First-principles data

We ran r²SCAN on Al₄Ag in No. 166 and found that its shear modulus is 42.8 GPa, its Young's modulus is 112 GPa, its Poisson ratio is 0.31, its density is 4.43 g/cm³, its hydrostatic bulk modulus is 98.1 GPa and its universal anisotropy index is 0.12.

We ran r²SCAN on Rh₈Co in No. 139 and found that its shear modulus is 146 GPa, its Young's modulus is 371 GPa, its Poisson ratio is 0.27, its density is 12.1 g/cm³, its hydrostatic bulk modulus is 267 GPa and its universal anisotropy index is 0.38.

We ran r²SCAN on Cu3TiSe4 in P-43m and found that its shear modulus is 15 GPa and its Young's modulus is 39 GPa.

We ran r²SCAN on AlCu₅Ge in No. 123 and found that its shear modulus is 43.1 GPa, its Young's modulus is 116 GPa, its Poisson ratio is 0.35, its density is 7.47 g/cm³, its hydrostatic bulk modulus is 131 GPa and its universal anisotropy index is 2.6.